First-principles data

compound  space group  theory  result
InGa3N3Sb  Cm  PBEsol  unit-cell volume (Z = 2) 296.2 Å³; volume per atom 18.51 Å³
tin titanium selenide (Sn2TiSe6)  P-31m  SCAN+rVV10  unit-cell volume (9 atoms) 227.9 Å³
YPtF7  P21  r2SCAN0  unit-cell volume 251.8 Å³; number of atoms in the cell 18
Al2SbBr  P-6m2  rev-vdW-DF2  unit-cell volume 234.9 Å³; number of atoms in the cell 8; volume per atom 29.37 Å³
yttrium gallium aluminum antimonide (Y3GaAlSb5)  R3m  PBEsol  unit-cell volume (hexagonal axes, Z = 3) 1059 Å³
barium tantalum oxide (BaTaO3)  Pm-3m  LDA+SOC  unit-cell volume 66.35 Å³; number of formula units Z 1
Sb2TlO4F  C2/m  r2SCAN  unit-cell volume (16 atoms) 232.1 Å³
titanium oxide (TiO2)  P3121  PBEsol  unit-cell volume (9 atoms) 176.1 Å³
BeSeO4  I-4  r2SCAN  unit-cell volume (Z = 2) 154.4 Å³
Mg3TiIr4  P4/mmm  SevenNet-0 (machine-learned potential)  unit-cell volume (Z = 1) 122.9 Å³
K5AgO2Se  P4/mmm  PET-OMat-S+D3(BJ) (machine-learned potential)  unit-cell volume (9 atoms) 253.7 Å³
barium rhodium iridium silicide (BaRhIrSi2)  I-4m2  LDA  unit-cell volume (Z = 2) 192.7 Å³
indium gold phosphide (In3Au2P5)  C2/m  PBEsol  unit-cell volume 378.7 Å³; number of atoms in the cell 20; volume per atom 18.94 Å³
lithium palladium hydride (LiPd2H2)  I4/mmm  r2SCAN  unit-cell volume 96.90 Å³; number of atoms in the cell 10
RhPd7  Fm-3m  PBEsol  unit-cell volume 460.4 Å³; number of atoms in the cell 32
defect chalcopyrite CdGa2S4  I-4  PBE  unit-cell volume (Z = 2) 330.0 Å³
erbium aluminum oxide (Er3Al5O12)  Ia-3d  rVV10  unit-cell volume 1765 Å³; number of formula units Z 8; volume per atom 11.03 Å³
B2 NiMn  Pm-3m  MEAM (force field)  unit-cell volume 23.36 Å³; number of atoms in the cell 2
rubidium scandium molybdenum selenide (Rb5Sc3Mo2Se10)  C2/m  r2SCAN+rVV10  unit-cell volume 1061 Å³; number of atoms in the cell 40
TaPt2  I4/mmm  PET-OMat-S (machine-learned potential)  unit-cell volume 98.66 Å³; number of atoms in the cell 6
lead tin sulfide (Pb2SnS3)  Pmmn  PBEsol  unit-cell volume (Z = 2) 300.7 Å³
In2BiAs2  P-6m2  r2SCAN+rVV10  unit-cell volume (5 atoms) 135.6 Å³
Si4Ge3Sn  Pm  r2SCAN-L  unit-cell volume (8 atoms) 182.5 Å³; volume per atom 22.81 Å³
intermetallic MgZr2Rh2  P4/mbm  r2SCAN  unit-cell volume 187.1 Å³; number of formula units Z 2
CsMnIrH6  P212121  r2SCAN  unit-cell volume (36 atoms) 432.7 Å³
diaspore (AlO(OH))  Pnma  rVV10  unit-cell volume 122.4 Å³; number of formula units Z 4
molybdenum zirconium tantalum silicide (MoZrTa2Si2)  Fmm2  vdW-DF3-opt2  unit-cell volume 391.1 Å³; number of formula units Z 4
PbCdSSe  Pmm2  PET-OMat-S (machine-learned potential)  unit-cell volume 111.0 Å³; number of formula units Z 1; volume per atom 27.74 Å³
Nb5FeB2  I4/mcm  r2SCAN  unit-cell volume (32 atoms) 453.1 Å³
MnCo2Ni4  Cm  MEAM (force field)  unit-cell volume (14 atoms) 156.6 Å³
In4AlGaTe2Se4  Cm  rev-vdW-DF2  unit-cell volume 727.5 Å³; number of atoms in the cell 24
D022 TaAl3  I4/mmm  r2SCAN  unit-cell volume 125.1 Å³; number of atoms in the cell 8